Computed values

With r²SCAN, we obtain for CaPtCuAl5 (space group Imm2) a principal component of the electric field gradient at the calcium site of 3.20 ×10²¹ V/m², a (V_xx − V_yy)/V_zz at the Ca site of 0.13, a magnitude of the Ca quadrupole coupling constant of 3.15 MHz, a highest Ca NQR frequency of 0.674 MHz and a principal component of the electric field gradient at the copper site of -0.38 ×10²¹ V/m².